Computed values

r2SCAN+rVV10 run on GdPbLiSe3 [C2/m] finished: electrons per atom (filled shells, Se 4p) = 4.8, band centre from the valence band top (filled shells, Se 4p) = -1.90 eV